{"formula": "Mg1 Pd8", "sg": "I4/mmm, no. 139", "xc": "r2SCAN", "magnetic moment [μB per atom]": 0.00}
{"formula": "Ag1 Si1 Yb1", "sg": "P-62m, no. 189", "xc": "r2SCAN", "magnetic moment [μB per atom]": 0.15}
{"formula": "Ag4MnTe4", "sg": "I-42m", "xc": "r2SCAN+rVV10", "magnetic moment [μB per atom]": 0.00}
{"formula": "lead monofluoride", "sg": "R-3m, no. 166", "xc": "r2SCAN+rVV10", "magnetic moment [μB per atom]": 0.14}
{"formula": "Al3 Pd1 Th1", "sg": "I4mm, no. 107", "xc": "r2SCAN", "magnetic moment [μB per atom]": 0.00}
{"formula": "Br8 Mn3 Rb2", "sg": "R-3m, no. 166", "xc": "r2SCAN+U+rVV10", "magnetic moment [μB per atom]": 1.15}
{"formula": "SrPtAs2", "sg": "P21/c", "xc": "r2SCAN", "magnetic moment [μB per atom]": 0.00}
{"formula": "B2 Nb1 V1", "sg": "Amm2, no. 38", "xc": "r2SCAN", "magnetic moment [μB per atom]": 0.00}